Task: estimate the r2SCAN with HSE06 band edges result for AlSb on amorphous HfO2 (remark: a learned potential made the glass; doubtful).
Answer: hole barrier 4.417 eV

Task: estimate the HSE06+SOC result for ordered Zr0.5Ti0.5Se2 [P2/m, #10].
Answer: undoped Seebeck coefficient with scattering by density of states (300 K) 360 μV/K, undoped Seebeck coefficient with scattering by density of states (600 K) 208 μV/K and undoped Seebeck coefficient with scattering by density of states (900 K) 159 μV/K

Task: estimate the DD-RSH-CAM result for W-site Nb (Nb_W) in ordered W0.5Mo0.5S2 [Amm2, #38].
Answer: transition level above valence band (0/-1) 0.10 eV and transition level below conduction band (0/-1) 1.48 eV

Task: estimate the r2SCAN meta-GGA result for a (0 0 1)-oriented surface of RuSrO4 [I4_1/a, #88] (terminated by 2 O over SrRu).
Answer: surface energy 0.5 J/m²

Q: What does r2SCAN+rVV10 give for the monoclinic SrBi2O4(100)/cubic Gd3Ga5O12(110) interface?
A: The work of separation is 0.76 J/m², the shortest distance across is 1.95 Å and the interface dipole is -0.80 eV.

Q: What does r2SCAN meta-GGA give for Sc2C [Cmcm, #63]?
A: The magnetisation is 0.039 T and the spin polarisation at Fermi level is -17 %.

Task: estimate the r2SCAN meta-GGA result for amorphous As27Se73 (remark: a learned potential made the glass).
Answer: static dielectric constant 10.210

Q: What does r2SCAN meta-GGA give for RbSb2PO12S2 [P-1, #2]?
A: The distance to the next valence band is 0.01 eV.

Q: What does r2SCAN meta-GGA give for a (0 0 1)-oriented surface of MgCs2H4 [I4/mmm, #139]?
A: The surface energy is 0.1 J/m².

Q: What does r2SCAN+U give for FeSrLiF6 [P2_1/c, #14]?
A: The hole mass (along b) is 13 m_e and the hole mass (along a) is 38 m_e.

Q: What does r2SCAN+rVV10 give for Fm-3m PbSe(111) on Immm Li2PdO2(001)?
A: The work of separation is 0.45 J/m², the shortest distance across is 2.45 Å and the interface dipole is 0.39 eV.

Task: estimate the LAK result for perovskite MnNaF3.
Answer: formation energy -3.1 eV per atom